Simulation summary

CsRbAu2 in Fm-3m | derived from r²SCAN and from the RPA on the volume (on PBEsol's orbitals) | relative shrinkage in the random-phase approximation (RPA): 3.6 %